Calculated properties

hexagonal Rh3LaGe2 (space group P6/mmm) / r2SCAN meta-GGA / E_above_hull: 21 meV atom⁻¹ / cohesive energy: 5.56 eV per atom / electronic density of states at the Fermi level N(E_F): 0.25 per eV per atom / band value of the electronic specific heat coefficient: 3.60 mJ/(mol K²) / density ρ: 9.38 g/cm³